{"compound": "Ta₃Al₂C (tantalum aluminum carbide)", "space_group": "P4₁32", "system": "(110) surface plane", "method": "the study of adsorption in BEEF-vdW (on RPBE's structures)", "standard deviation of the oxygen adsorption energy over the BEEF-vdW ensemble [eV]": 0.23}